First-principles data

r2SCAN meta-GGA gives Co3Ni (P63/mmc) a S_vib(50 K) of 3.6 J/(mol K), a S_vib(100 K) of 23.2 J/(mol K), a S_vib(200 K) of 69.6 J/(mol K), a S_vib(298 K) of 104.0 J/(mol K), a S_vib(600 K) of 170.4 J/(mol K) and a S_vib(1000 K) of 220.4 J/(mol K).
r2SCAN meta-GGA gives MgZn2WN4 (I-42m, tetragonal) a S_vib(50 K) of 9.6 J/(mol K), a S_vib(100 K) of 38.4 J/(mol K), a S_vib(200 K) of 99.2 J/(mol K), a S_vib(298 K) of 152.0 J/(mol K), a S_vib(600 K) of 268.8 J/(mol K) and a S_vib(1000 K) of 364.8 J/(mol K).
r2SCAN meta-GGA predicts that MgAlON (Pca21, orthorhombic) has a S_vib(50 K) of 0.8 J/(mol K), a S_vib(100 K) of 6.4 J/(mol K), a S_vib(200 K) of 27.2 J/(mol K), a S_vib(298 K) of 49.6 J/(mol K), a S_vib(600 K) of 104.8 J/(mol K) and a S_vib(1000 K) of 152.0 J/(mol K).
r2SCAN+rVV10 gives MgCd2Se3 (Imm2) a S_vib(50 K) of 43.8 J/(mol K), a S_vib(100 K) of 99.6 J/(mol K), a S_vib(200 K) of 182.4 J/(mol K), a S_vib(298 K) of 237.6 J/(mol K), a S_vib(600 K) of 339.6 J/(mol K) and a S_vib(1000 K) of 415.2 J/(mol K).